DFT results

According to r2SCAN meta-GGA, In2AlGaO6 (space group Pm) has a unit cell volume (10 atoms) of 111.8 Å³.

According to HSE06 hybrid DFT, CsSrAs (space group P4/nmm) has a unit cell volume of 250.1 Å³, a number of formula units Z of 2 and a volume per atom of 41.69 Å³.

According to PET-OMat-S (machine-learned potential), W2CuNi (space group P4/mmm) has a unit cell volume of 54.69 Å³, a number of atoms in the cell of 4 and a volume per atom of 13.67 Å³.

According to PBE0, CdIn4P4S (space group R3m) has a unit cell volume (hexagonal axes) of 768.4 Å³, a number of formula units Z of 3 and a volume per atom of 25.61 Å³.

According to r2SCAN meta-GGA, LiNi (space group P-6m2) has a unit cell volume of 21.98 Å³ and a number of atoms in the cell of 2.

According to r2SCAN meta-GGA, Sc2AlSi2 (space group P4/mbm) has a unit cell volume (Z = 2) of 173.3 Å³.

At the r2SCAN meta-GGA level, UAl2 (space group P63/mmc) shows a unit cell volume of 234.2 Å³ and a number of atoms in the cell of 12.

According to r2SCAN meta-GGA, Mn2Pt3Zn (space group P4/mmm) has a unit cell volume of 87.06 Å³, a number of atoms in the cell of 6 and a volume per atom of 14.51 Å³.

According to r2SCAN meta-GGA, BaMgCu (space group P4/nmm) has a unit cell volume (Z = 2) of 182.1 Å³.

At the DFT (PBEsol) level, alpha-CsSnI3 (space group Pm-3m) shows a unit cell volume of 233.6 Å³ and a number of formula units Z of 1.

At the DFT (PBE) level, 2H-ScCuO2 shows a unit cell volume of 104.8 Å³ and a number of atoms in the cell of 8.

At the r2SCANh level, RbCuZrS3 (space group Cmcm) shows a unit cell volume of 544.8 Å³, a number of atoms in the cell of 24 and a volume per atom of 22.70 Å³.

According to r2SCAN+rVV10, Sn2RuSe6 (space group I4/mmm) has a unit cell volume of 416.3 Å³ and a number of formula units Z of 2.

At the r2SCAN+rVV10 level, Zn2InSb2 (space group P-3m1) shows a unit cell volume of 122.5 Å³ and a number of formula units Z of 1.

At the r2SCAN+U level, CsYNiF6 (space group F-43m) shows a unit cell volume of 609.1 Å³, a number of atoms in the cell of 36 and a volume per atom of 16.92 Å³.

According to r2SCAN meta-GGA, LiSmP4O12 (space group C2/c) has a unit cell volume of 903.6 Å³, a number of formula units Z of 4 and a volume per atom of 12.55 Å³.

According to r2SCAN+SOC, CsYCdI6 (space group P312) has a unit cell volume (Z = 1) of 458.4 Å³ and a volume per atom of 50.93 Å³.

According to HISS, Ba2Pt3Ga (space group Pmm2) has a unit cell volume of 156.9 Å³ and a number of formula units Z of 1.

At the BEEF-vdW level, cubic Cs2KMnF6 shows a unit cell volume of 814.4 Å³ and a number of atoms in the cell of 40.

At the revTPSS level, Ti2ZrVSi4 (space group Pmmm) shows a unit cell volume (Z = 1) of 116.9 Å³.

According to DFT (PBEsol), DyIrAl2 (space group Cmcm) (remark: not the ground state) has a unit cell volume of 296.3 Å³ and a number of atoms in the cell of 16.

At the MACE-MPA-0 (machine-learned potential) level, MoCo4Al5 (space group P4/mmm) shows a unit cell volume of 122.5 Å³ and a number of formula units Z of 1.

According to DFT (PBEsol), InScZnO4 (space group R3m) has a unit cell volume (hexagonal axes) of 262.7 Å³ and a number of formula units Z of 3.

According to DFT (PBEsol), K2B4BiPO12 (space group P-1) has a unit cell volume of 238.7 Å³, a number of atoms in the cell of 20 and a volume per atom of 11.94 Å³.

At the DFT (PBEsol) level, AlSc3O6 (space group Cm) shows a unit cell volume (Z = 2) of 223.3 Å³ and a volume per atom of 11.16 Å³.

At the PET-OMat-S (machine-learned potential) level, Ta4V2N3 (space group C2/m) shows a unit cell volume of 226.4 Å³ and a number of atoms in the cell of 18.

At the r2SCAN+rVV10 level, Pt2SeS (space group P42/mcm) shows a unit cell volume of 159.0 Å³ and a number of formula units Z of 2.

According to r2SCAN meta-GGA, PdAg3 (space group Pm-3m) has a unit cell volume of 66.40 Å³, a number of formula units Z of 1 and a volume per atom of 16.60 Å³.

According to r2SCAN+rVV10, PdF4 (space group Fdd2) has a unit cell volume of 481.6 Å³ and a number of atoms in the cell of 40.

According to DFT (PBEsol), MgCd4HgSeS5 (space group Cm) has a unit cell volume of 602.4 Å³ and a number of formula units Z of 2.

According to r2SCAN meta-GGA, Li2PbTa2O7 (space group I4/mmm) has a unit cell volume of 285.2 Å³ and a number of atoms in the cell of 24.

At the PET-OMat-S (machine-learned potential) level, Ti4GeC2S (space group P-6m2) shows a unit cell volume of 103.9 Å³ and a number of atoms in the cell of 8.